Computed values

| crystal | space group | method | result |
|---|---|---|---|
| NdAlSi2 | P-3m1 | HISS | unit cell volume 163.5 Å³; number of atoms in the cell 8 |
| Cu3(BO3)2 | C2/m | r2SCAN+U | unit cell volume 257.2 Å³; number of formula units Z 2 |